First-principles data

We ran r²SCAN on KBa5Hf4RuTcO18 (No. 10) and found that its shear modulus is 108 GPa and its modulus of elasticity is 268 GPa.

We ran r²SCAN on Ni3Pt intermetallic (No. 59) and found that its shear modulus is 74.5 GPa, its modulus of elasticity is 200 GPa, its Poisson coefficient is 0.35, its density ρ is 13 g/cm3, its bulk modulus (K) is 215 GPa and its universal anisotropic index is 0.52.

When Ca2Nb2O7 (calcium niobium oxide) (No. 12) is calculated with r²SCAN, the shear modulus is 30.4 GPa, the modulus of elasticity is 82.1 GPa, the Poisson coefficient is 0.35, the density ρ is 3.57 g/cm3, the bulk modulus (K) is 87.2 GPa and the universal anisotropic index is 1.6. Measurements on Ca2Nb2O7 (P21) find a density of 4.39 g/cm³.

When Pd3Cu13 intermetallic (No. 38) is calculated with r²SCAN, the shear modulus is 54 GPa and the modulus of elasticity is 145 GPa.

We ran r²SCAN on Ni2FeAl (Fm-3m) and found that its shear modulus is 43 GPa.

We ran r²SCAN on paramelaconite (Cu4O3) and found that its shear modulus is 23 GPa and its modulus of elasticity is 66 GPa.

We ran r²SCAN on Y2CuAu3Ga4 (P-4m2) and found that its shear modulus is 30.7 GPa, its modulus of elasticity is 84.4 GPa, its Poisson coefficient is 0.37, its density ρ is 9.74 g/cm3, its bulk modulus (K) is 109 GPa and its universal anisotropic index is 0.27.

When Ni2AlGe3 (nickel aluminum germanide) (No. 20) is calculated with r²SCAN, the shear modulus is 82.8 GPa, the modulus of elasticity is 206 GPa, the Poisson coefficient is 0.24, the density ρ is 7.00 g/cm3, the bulk modulus (K) is 133 GPa and the universal anisotropic index is 0.03.

When Zr3InH2 (Ama2) is calculated with r²SCAN, the shear modulus is 51 GPa and the modulus of elasticity is 131 GPa.

We ran r2SCAN+rVV10 on Ge3Te4 (No. 166) and found that its shear modulus is 6.7 GPa, its modulus of elasticity is 18.8 GPa, its Poisson coefficient is 0.42, its density ρ is 6.34 g/cm3, its bulk modulus (K) is 35.0 GPa and its universal anisotropic index is 0.96.

When La3Rh2CuIn3 intermetallic (No. 189) is calculated with r²SCAN, the shear modulus is 27.8 GPa, the modulus of elasticity is 75.0 GPa, the Poisson coefficient is 0.35, the density ρ is 8.22 g/cm3, the bulk modulus (K) is 80.7 GPa and the universal anisotropic index is 0.90.

When Ag2HgGeTe3Se (No. 8) is calculated with r2SCAN+rVV10, the shear modulus is 12 GPa and the modulus of elasticity is 32 GPa.

We ran r²SCAN on KNaGdTaO5 (No. 129) and found that its shear modulus is 43 GPa and its modulus of elasticity is 110 GPa.

When InGaAl2Bi3As (Cm) is calculated with r²SCAN, the shear modulus is 26 GPa and the modulus of elasticity is 66 GPa.

When half-Heusler NbRuSb is calculated with r²SCAN, the shear modulus is 73.2 GPa, the modulus of elasticity is 194 GPa, the Poisson coefficient is 0.32, the density ρ is 8.96 g/cm3, the bulk modulus (K) is 182 GPa and the universal anisotropic index is 0.00.

We ran r²SCAN on cubic La2O3 (Ia-3) and found that its shear modulus is 42.6 GPa, its modulus of elasticity is 114 GPa, its Poisson coefficient is 0.34, its density ρ is 5.87 g/cm3, its bulk modulus (K) is 119 GPa and its universal anisotropic index is 0.17. Measurements on it find a density of 5.898 g/cm³ (cubic). Measurements on La2O3 (A-type hexagonal, P-3m1) find a bulk modulus of 113 GPa.